Formula; Space group; Functional; Field gradient Vzz (Cu) [×10²¹ V/m²]; Field gradient's asymmetry (Cu); Quadrupole coupling size (Cu) [MHz]; Highest NQR line (Cu) [MHz]; Field gradient Vzz (Ag) [×10²¹ V/m²]; Field gradient's asymmetry (Ag)
CuAgAu3; C2/m; DFT (r2SCAN); -1.03; 0.23; 5.50; 2.77; -1.91; 0.35